Simulation summary

Task: estimate the r2SCAN+rVV10 result for C12H16OSi (P21).
Answer: computed band gap 2.95 eV

Q: What does r2SCAN+rVV10 give for Ca₄PtBiO (I4mm)?
A: The states at Fermi level with spin-orbit coupling is 0.36 per eV per atom.

Q: What does r2SCAN+U give for Zn7FeScO10 (Pm)?
A: The density is 5.35 g/cm³ and the energy above competing phases is 14 meV/atom.

Q: What does r2SCAN with HSE06 band edges give for a substitutional sulfur impurity at the fluorine site in LiTiF₅ (C2/c) (site 4e at 0 0.93 0.25) (remark: further charges may be stable)?
A: The unpaired electrons (charge +3) is 0.00, the unpaired electrons (charge 0) is 1 and the unpaired electrons (charge -1) is 0.00.